Calculated properties

When Ni on Ti's site in cubic SrTiO3 (Pm-3m) is calculated with r2SCAN with HSE06 band edges (remark: further charges may be stable; The perfect crystal gains by a distortion that a defect or a carrier set off in another calculation, so it is probably unstable at 0 K, and these numbers are for the undistorted form), the zero-phonon line (ZPL) for electron capture at q = -1 is 1.85 eV, the reorganisation energy λ for electron capture by a centre of charge -1 is 0.96 eV, the mean phonon energy E$_{ph}$ for capture of an electron by the -1 charge state is 86 meV, the lower limit of the Huang-Rhys parameter for electron capture at q = -1 is 11.1, the classical barrier for nonradiative electron capture in the -1 charge state is 0.21 eV and the peak photon energy emitted if electron capture by the -1 charge state is radiative is 0.89 eV.
We ran r2SCAN with HSE06 band edges on $\mathrm{N_{In}}$ in InGa$_3$N$_4$ (Cm) and found that its zero-phonon line energy E$_{ZPL}$ for capture of a hole by the defect with charge 0 is 1.74 eV, its reorganisation energy λ for hole capture by a centre of charge 0 is 0.40 eV, its ⟨ħω⟩ (h⁺ capture, initial q = 0) is 55 meV, its lower bound on the electron–phonon coupling strength (Huang–Rhys S) for hole capture at defect charge 0 is 7.3, its classical hole capture barrier (q = 0) is 1.11 eV and its E$_{em}$ (radiative h⁺ capture, initial charge 0) is 1.34 eV.
We ran r2SCAN+rVV10 with HSE06 band edges on Te vacancy in ZnBeTe2 (Pmn21) (site 2a at 0 0.1 0.38) (remark: further charges may be stable) and found that its zero-phonon line energy E$_{ZPL}$ for capture of a hole by the defect with charge -2 is 1.48 eV, its reorganisation energy λ for hole capture by a centre of charge -2 is 0.43 eV, its E$_{em}$ (radiative h⁺ capture, initial charge -2) is 1.06 eV and its full width at half maximum of the emission band at 300 K for hole capture at charge -2 is 0.36 eV.
When $\mathrm{Li_{Ca}}$ in α-CaF$_2$ is calculated with r2SCAN with HSE06 band edges, the zero-phonon line (ZPL) for electron capture at q = 0 is 7.97 eV, the reorganisation energy λ for electron capture by a centre of charge 0 is 3.08 eV, the mean phonon energy E$_{ph}$ for capture of an electron by the 0 charge state is 48 meV, the lower limit of the Huang-Rhys parameter for electron capture at q = 0 is 63.7, the classical barrier for nonradiative electron capture in the 0 charge state is 1.94 eV and the peak photon energy emitted if electron capture by the 0 charge state is radiative is 4.89 eV.
We ran r2SCAN with HSE06 band edges on $\mathrm{As_{Se}}$ in AgScSe$_2$ (P$\bar{3}$m1) and found that its zero-phonon line (ZPL) for electron capture at q = 0 is 1.31 eV, its reorganisation energy λ for electron capture by a centre of charge 0 is 0.15 eV, its peak photon energy emitted if electron capture by the 0 charge state is radiative is 1.16 eV and its full width at half maximum of the emission band at 300 K for electron capture at charge 0 is 0.21 eV.
When $\mathrm{H_{i}}$ in LaAg$_3$P$_2$S$_8$ (C2/c) is calculated with r2SCAN with HSE06 band edges, the zero-phonon line (ZPL) for electron capture at q = 0 is 1.60 eV, the reorganisation energy λ for electron capture by a centre of charge 0 is 1.28 eV, the mean phonon energy E$_{ph}$ for capture of an electron by the 0 charge state is 19 meV, the lower limit of the Huang-Rhys parameter for electron capture at q = 0 is 68.3 and the classical barrier for nonradiative electron capture in the 0 charge state is 0.02 eV.
We ran r2SCAN with HSE06 band edges on $\mathrm{V_{B}}$ in Ba$_2$(BO$_3$)Br (P$\bar{3}$m1) and found that its zero-phonon line (ZPL) for electron capture at q = 0 is 2.66 eV, its reorganisation energy λ for electron capture by a centre of charge 0 is 1.36 eV, its mean phonon energy E$_{ph}$ for capture of an electron by the 0 charge state is 49 meV, its classical barrier for nonradiative electron capture in the 0 charge state is 0.31 eV, its peak photon energy emitted if electron capture by the 0 charge state is radiative is 1.30 eV and its full width at half maximum of the emission band at 300 K for electron capture at charge 0 is 0.71 eV.
When Ba vacancy in BaPtCl6 (C2/c) is calculated with r2SCAN+rVV10 with HSE06 band edges, the zero-phonon line (ZPL) for electron capture at q = -1 is 1.39 eV, the reorganisation energy λ for electron capture by a centre of charge -1 is 0.42 eV, the mean phonon energy E$_{ph}$ for capture of an electron by the -1 charge state is 19 meV, the lower limit of the Huang-Rhys parameter for electron capture at q = -1 is 22.3, the classical barrier for nonradiative electron capture in the -1 charge state is 0.57 eV and the peak photon energy emitted if electron capture by the -1 charge state is radiative is 0.97 eV.
We ran r2SCAN with HSE06 band edges on $\mathrm{Ga_{As}}$ in Ga$_2$Al$_2$As$_2$O$_9$ (Pbam) (remark: further charges may be stable) and found that its zero-phonon line energy E$_{ZPL}$ for capture of a hole by the defect with charge -1 is 3.23 eV, its reorganisation energy λ for hole capture by a centre of charge -1 is 1.35 eV, its ⟨ħω⟩ (h⁺ capture, initial q = -1) is 49 meV, its lower bound on the electron–phonon coupling strength (Huang–Rhys S) for hole capture at defect charge -1 is 27.6, its classical hole capture barrier (q = -1) is 0.66 eV and its E$_{em}$ (radiative h⁺ capture, initial charge -1) is 1.88 eV.
When $\mathrm{Ga_{i}}$ in Ga$_4$SiO$_8$ (C2/m) is calculated with r2SCAN with HSE06 band edges (remark: further charges may be stable), the zero-phonon line energy E$_{ZPL}$ for capture of a hole by the defect with charge +1 is 2.72 eV, the reorganisation energy λ for hole capture by a centre of charge +1 is 1.53 eV, the ⟨ħω⟩ (h⁺ capture, initial q = +1) is 50 meV, the lower bound on the electron–phonon coupling strength (Huang–Rhys S) for hole capture at defect charge +1 is 30.9, the classical hole capture barrier (q = +1) is 0.23 eV and the E$_{em}$ (radiative h⁺ capture, initial charge +1) is 1.19 eV.
We ran r2SCAN+rVV10 with HSE06 band edges on $\mathrm{Mo_{i}}$ in 3R-MoSe$_2$ and found that its zero-phonon line energy E$_{ZPL}$ for capture of a hole by the defect with charge 0 is 0.93 eV, its reorganisation energy λ for hole capture by a centre of charge 0 is 0.13 eV, its ⟨ħω⟩ (h⁺ capture, initial q = 0) is 20 meV, its lower bound on the electron–phonon coupling strength (Huang–Rhys S) for hole capture at defect charge 0 is 6.6, its classical hole capture barrier (q = 0) is 1.17 eV and its E$_{em}$ (radiative h⁺ capture, initial charge 0) is 0.79 eV.
When $\mathrm{Cl_{O}}$ in α-GaPO$_4$ (6c lattice site at (0.13, 0.73, 0.8) in reduced coordinates) is calculated with r2SCAN with HSE06 band edges, the zero-phonon line energy E$_{ZPL}$ for capture of a hole by the defect with charge -1 is 4.47 eV, the reorganisation energy λ for hole capture by a centre of charge -1 is 2.64 eV, the ⟨ħω⟩ (h⁺ capture, initial q = -1) is 39 meV, the classical hole capture barrier (q = -1) is 0.32 eV, the E$_{em}$ (radiative h⁺ capture, initial charge -1) is 1.83 eV and the full width at half maximum of the emission band at 300 K for hole capture at charge -1 is 0.94 eV.
When $\mathrm{B_{Si}}$ in alpha-Si$_3$N$_4$ (6c lattice site at (0.09, 0.83, 0.29) in reduced coordinates) is calculated with r2SCAN with HSE06 band edges, the zero-phonon line (ZPL) for electron capture at q = 0 is 4.87 eV, the reorganisation energy λ for electron capture by a centre of charge 0 is 0.77 eV, the mean phonon energy E$_{ph}$ for capture of an electron by the 0 charge state is 95 meV, the lower limit of the Huang-Rhys parameter for electron capture at q = 0 is 8.1, the classical barrier for nonradiative electron capture in the 0 charge state is 5.44 eV and the peak photon energy emitted if electron capture by the 0 charge state is radiative is 4.10 eV.
We ran r2SCAN with HSE06 band edges on Mg on In's site in InF3 (R-3c) (remark: further charges may be stable) and found that its zero-phonon line (ZPL) for electron capture at q = 0 is 3.47 eV, its reorganisation energy λ for electron capture by a centre of charge 0 is 2.05 eV, its mean phonon energy E$_{ph}$ for capture of an electron by the 0 charge state is 37 meV, its lower limit of the Huang-Rhys parameter for electron capture at q = 0 is 55.5, its classical barrier for nonradiative electron capture in the 0 charge state is 0.25 eV and its peak photon energy emitted if electron capture by the 0 charge state is radiative is 1.42 eV.
When $\mathrm{Nb_{Ti}}$ in hexagonal ZnTiO$_3$ is calculated with r2SCAN with HSE06 band edges, the zero-phonon line energy E$_{ZPL}$ for capture of a hole by the defect with charge 0 is 3.99 eV, the ⟨ħω⟩ (h⁺ capture, initial q = 0) is 73 meV and the E$_{em}$ (radiative h⁺ capture, initial charge 0) is 3.32 eV.
When $\mathrm{O_{F}}$ in rhombohedral AlF$_3$ is calculated with r2SCAN with HSE06 band edges, the zero-phonon line (ZPL) for electron capture at q = 0 is 5.28 eV, the reorganisation energy λ for electron capture by a centre of charge 0 is 1.86 eV, the mean phonon energy E$_{ph}$ for capture of an electron by the 0 charge state is 73 meV, the lower limit of the Huang-Rhys parameter for electron capture at q = 0 is 25.6, the classical barrier for nonradiative electron capture in the 0 charge state is 1.57 eV and the peak photon energy emitted if electron capture by the 0 charge state is radiative is 3.42 eV.
We ran r2SCAN with HSE06 band edges on $\mathrm{N_{Al}}$ in GaAl$_7$N$_8$ (Cm) (4b (0.25, 0.25, 0.5)) (remark: further charges may be stable) and found that its zero-phonon line energy E$_{ZPL}$ for capture of a hole by the defect with charge -1 is 2.77 eV, its reorganisation energy λ for hole capture by a centre of charge -1 is 0.97 eV, its ⟨ħω⟩ (h⁺ capture, initial q = -1) is 64 meV, its classical hole capture barrier (q = -1) is 0.82 eV, its E$_{em}$ (radiative h⁺ capture, initial charge -1) is 1.79 eV and its full width at half maximum of the emission band at 300 K for hole capture at charge -1 is 0.64 eV.
We ran r2SCAN with HSE06 band edges on $\mathrm{Ti_{Ta}}$ in Sr$_3$Ta$_6$Si$_4$O$_{26}$ (P$\bar{6}$2m) and found that its zero-phonon line (ZPL) for electron capture at q = 0 is 3.41 eV, its reorganisation energy λ for electron capture by a centre of charge 0 is 1.50 eV, its mean phonon energy E$_{ph}$ for capture of an electron by the 0 charge state is 61 meV, its lower limit of the Huang-Rhys parameter for electron capture at q = 0 is 24.6, its classical barrier for nonradiative electron capture in the 0 charge state is 0.61 eV and its peak photon energy emitted if electron capture by the 0 charge state is radiative is 1.91 eV.
We ran r2SCAN with HSE06 band edges on $\mathrm{V_{Se}}$ in Sr$_2$Zn$_2$O$_2$SeS (P3m1) and found that its zero-phonon line energy E$_{ZPL}$ for capture of a hole by the defect with charge +1 is 1.77 eV, its reorganisation energy λ for hole capture by a centre of charge +1 is 1.07 eV, its ⟨ħω⟩ (h⁺ capture, initial q = +1) is 25 meV, its lower bound on the electron–phonon coupling strength (Huang–Rhys S) for hole capture at defect charge +1 is 42.2, its classical hole capture barrier (q = +1) is 0.12 eV and its E$_{em}$ (radiative h⁺ capture, initial charge +1) is 0.70 eV.
When $\mathrm{v_{O}}$ in BaZn$_3$V$_2$O$_8$(OH)$_2$ (R$\bar{3}$m) (Wyckoff position 18h (0.16, 0.84, 0.56)) is calculated with r2SCAN with HSE06 band edges (remark: further charges may be stable; By its imaginary polar vibration the perfect crystal would distort at 0 K, and these numbers are for the undistorted form), the zero-phonon line energy E$_{ZPL}$ for capture of a hole by the defect with charge +1 is 3.07 eV, the reorganisation energy λ for hole capture by a centre of charge +1 is 0.88 eV, the ⟨ħω⟩ (h⁺ capture, initial q = +1) is 78 meV, the lower bound on the electron–phonon coupling strength (Huang–Rhys S) for hole capture at defect charge +1 is 11.3, the classical hole capture barrier (q = +1) is 1.37 eV and the E$_{em}$ (radiative h⁺ capture, initial charge +1) is 2.19 eV.
We ran HSE06 hybrid DFT on $\mathrm{Li_{Si}}$ in 4H-SiC (P6$_3$mc) (on the 2a site, fractional coordinates 0, 0, 0) and found that its zero-phonon line (ZPL) for electron capture at q = -1 is 1.59 eV, its reorganisation energy λ for electron capture by a centre of charge -1 is 0.30 eV, its mean phonon energy E$_{ph}$ for capture of an electron by the -1 charge state is 68 meV, its lower limit of the Huang-Rhys parameter for electron capture at q = -1 is 4.4, its classical barrier for nonradiative electron capture in the -1 charge state is 1.40 eV and its peak photon energy emitted if electron capture by the -1 charge state is radiative is 1.29 eV.
When S on O's site in monoclinic ZrO2 (P21/c) (site 4e at 0.43 0.17 0.66) is calculated with r2SCAN with HSE06 band edges (remark: further charges may be stable), the zero-phonon line (ZPL) for electron capture at q = +2 is 2.76 eV, the reorganisation energy λ for electron capture by a centre of charge +2 is 1.98 eV, the mean phonon energy E$_{ph}$ for capture of an electron by the +2 charge state is 42 meV, the lower limit of the Huang-Rhys parameter for electron capture at q = +2 is 47.0 and the classical barrier for nonradiative electron capture in the +2 charge state is 0.08 eV.
When N on Se's site in BaSrCu2Se2F2 (P4mm) (site 1a at 0 0 0.5) is calculated with r2SCAN with HSE06 band edges, the zero-phonon line (ZPL) for electron capture at q = 0 is 1.46 eV, the reorganisation energy λ for electron capture by a centre of charge 0 is 0.55 eV, the mean phonon energy E$_{ph}$ for capture of an electron by the 0 charge state is 17 meV, the lower limit of the Huang-Rhys parameter for electron capture at q = 0 is 31.6, the classical barrier for nonradiative electron capture in the 0 charge state is 0.37 eV and the peak photon energy emitted if electron capture by the 0 charge state is radiative is 0.91 eV.
We ran r2SCAN+rVV10 with HSE06 band edges on $\mathrm{Cl_{S}}$ in PtS$_2$ (R$\bar{3}$m) and found that its zero-phonon line energy E$_{ZPL}$ for capture of a hole by the defect with charge 0 is 1.12 eV, its reorganisation energy λ for hole capture by a centre of charge 0 is 0.41 eV, its ⟨ħω⟩ (h⁺ capture, initial q = 0) is 27 meV, its lower bound on the electron–phonon coupling strength (Huang–Rhys S) for hole capture at defect charge 0 is 15.0, its classical hole capture barrier (q = 0) is 0.31 eV and its E$_{em}$ (radiative h⁺ capture, initial charge 0) is 0.71 eV.